LiAlP2S6 (C2/c), electrons; r²SCAN + SOC; Seebeck coefficient at 600 K (doping 1e+18 per cm³): -684 μV/K; Seebeck coefficient at 600 K (doping 1e+19 per cm³): -486 μV/K; Seebeck coefficient at 600 K (doping 1e+20 per cm³): -288 μV/K; Seebeck coefficient at 600 K (doping 1e+21 per cm³): -95 μV/K
monoclinic Cu2NpS5Sr2 (C2/m, monoclinic); DFT-r2SCAN; field gradient Vzz (Sr): 4.24 ×10²¹ V/m²; field gradient's asymmetry (Sr): 0.07; quadrupole coupling size (Sr): 31.3 MHz; highest NQR line (Sr): 5.21 MHz; field gradient Vzz (Cu): 1.99 ×10²¹ V/m²; field gradient's asymmetry (Cu): 0.00
Nd2As4O9 (P-1); DFT-r2SCAN; distance to the next valence band: 0.09 eV
orthorhombic Ge2NbO6Y (Amm2, orthorhombic); DFT (LDA); mean electron effective mass: 0.69 m_e
orthorhombic FeSiZr (Pnma, orthorhombic); DFT-r2SCAN; mean energy of a set of vacancies: 2.60 eV
Pb3HgSn2S6 (C2/m); MS1 (remark: doubtful: it includes the strain energy of another functional's geometry); formation energy: -0.34 eV/atom
orthorhombic MoN6Sc2Zr3 (Cmmm, orthorhombic); DFT-PBEsol; density: 6.71 g/cm³; energy above competing phases: 62 meV/atom; states at Fermi level: 0.40 per eV per atom
trigonal Ag2Ga3 (P-3m1, trigonal); DFT-r2SCAN; colour CIELAB (L*): 91; colour CIELAB (a*): -2; colour CIELAB (b*): 1; colour CIELAB (C*): 2
RhZn, (110) surface slab, about 10 Å thick, with Ni for the outermost Rh; DFT-HSE06 (remark: doubtful); work function: 4.28 eV
monoclinic CaGe2Ru (P2_1/m, monoclinic); DFT-r2SCAN; elastic constant (C11): 177 GPa; elastic constant (C12): 62.5 GPa; elastic constant (C13): 66.9 GPa; elastic constant (C22): 114 GPa; elastic constant (C23): 86.6 GPa; elastic constant (C33): 156 GPa
parkerite-type Bi2Pd3Se2; DFT-r2SCAN; resistivity times mean free path along worst axis: 34.3 ×10⁻¹⁶ Ω m²
trigonal BiHfSe (P3m1, trigonal); r²SCAN+rVV10; electrons per atom (filled shells, Bi 6s): 1.9; band centre from the Fermi level (filled shells, Bi 6s): -10.61 eV; electrons per atom (filled shells, Bi 6p): 3.2; band centre from the Fermi level (filled shells, Bi 6p): -2.34 eV; electrons per atom (filled shells, Hf 5d): 2.9; electrons per atom (filled shells, Se 4p): 4.4
tetragonal GaSb2Ti5(100) surface (I4/mcm, tetragonal), terminated by Ti over Sb; DFT-r2SCAN; surface energy: 1.57 J/m2
orthorhombic C2NbTh (Pnma, orthorhombic); DFT-r2SCAN; states at the Fermi level per eV per atom of its element (Th 6d): 0.31; states at the Fermi level per eV per atom of its element (Th 5f): 0.18; states at the Fermi level per eV per atom of its element (Nb 4d): 0.47; states at the Fermi level per eV per atom of its element (C 2p): 0.13
orthorhombic CPd2 (Pnnm, orthorhombic); DFT-r2SCAN; theoretical band gap: 0.00 eV
monoclinic BrHg2IS (C2/m, monoclinic); r²SCAN+rVV10; theoretical least direct gap: 1.48 eV; theoretical band gap with spin-orbit coupling: 1.35 eV
monoclinic AuPSn3 (P2_1/m, monoclinic); r²SCAN+rVV10; electrons per atom (filled shells, P 3p): 3.6; band centre from the Fermi level (filled shells, P 3p): -3.36 eV
hexagonal CaSiZn (P6_3/mmc, hexagonal); DFT-r2SCAN; mean interband ε2 from 800 to 2500 nm: 11
substitutional Be on Ge or Si sites at the Si0.5Ge0.5/Si(111) interface, 0.65×10¹⁴ per cm²; DFT-r2SCAN (remark: the alloy is an ordered stand-in); segregation energy (from the interior of Si): -0.63 eV; segregation energy (from the interior of Si0.5Ge0.5): 0.11 eV
tetragonal Sc4Y (I4/mmm, tetragonal); DFT-r2SCAN; magnetisation: 0.088 T; spin polarisation at Fermi level: 7 %
cubic CoTa7 (Im-3m, cubic); PET-OMat-S (machine-learned potential); bulk modulus: 190 GPa
monoclinic Bi2O5Sr2 (P2_1/m, monoclinic); DFT-r2SCAN; electronic permittivity: 4.13; ionic permittivity: 5.24; refractive index: 2.03; birefringence: 0.166; reflectance below the gap: 0.116; electronic polarisability: 20.8 Å³ per formula unit
Rb3VO3S (P21/m); r²SCAN shifted to the HSE06 gap; refractive index at 589 nm (along b): 1.82; refractive index at 589 nm (at 49° from c): 1.83; refractive index at 589 nm (at 37° from a): 1.92
triclinic Cu3Mn2O8 (P-1, triclinic); r²SCAN+U; formation energy: -1.05 eV/atom
cubic ordered ZnTe0.125Se0.875 (F-43m, cubic), fluorine incorporated on the selenium sublattice, site 24g at 0.5 0.25 0.25, in the growth that favours it most; r²SCAN with HSE06 band edges; formation energy with Fermi level in mid gap: 0.92 eV
ZnPt2Se3 (P-3m1); DFT-HSE06; theoretical band gap with spin-orbit coupling: 0.00 eV
orthorhombic EuLiPSe4 (Ama2, orthorhombic); BEEF-vdW; formation energy: -0.91 eV/atom
tetragonal AlCuMg14O16 (P4/mmm, tetragonal), at 600 K; DFT-r2SCAN; cubic forces at classical thermal displacements percent of harmonic: 18; four phonon percent of heat carrying phonons scattering: 22
trigonal Sb4SiTe7 (P-3m1, trigonal), -2.4% biaxial strain in the (0001) plane; DFT-HSE06; theoretical band gap: 0.29 eV
trigonal C4Sn3Ti (P3m1, trigonal); DFT-PBEsol; lowest optical phonon at the zone centre (negative if imaginary): 70.67 cm⁻¹; mean electronic relative permittivity: 11.10; lattice thermal conductivity across the c axis at 300 K: 93.18 W/(m K); long-wavelength refractive index (mean over directions): 3.331
Y4Si2O7S3 (I41/amd), electrons; r²SCAN + SOC; Seebeck coefficient at 600 K (doping 1e+18 per cm³): -624 μV/K; Seebeck coefficient at 600 K (doping 1e+19 per cm³): -426 μV/K; Seebeck coefficient at 600 K (doping 1e+20 per cm³): -229 μV/K
CaY2S4 (Fd-3m); r²SCAN+rVV10; volume: 26.8 Å³/atom